DFT results

Q: What does PET-OMat-S (machine-learned potential) give for Pb3MgSnSe5 (R3m)?
A: The unit-cell volume (hexagonal axes, 30 atoms) is 832.8 Å³.

Q: What does DFT (LDA) give for In2AuSb (F-43m)?
A: The unit-cell volume (Z = 4) is 366.3 Å³.

Q: What does DFT-r2SCAN give for LuNiGa2 (Cmcm)?
A: The unit-cell volume (16 atoms) is 260.4 Å³.

Task: estimate the MACE-MPA-0 (machine-learned potential) result for Rb$_2$Hf$_2$O$_5$ (No. 123).
Answer: unit-cell volume 151.8 Å³ and number of atoms in the cell 9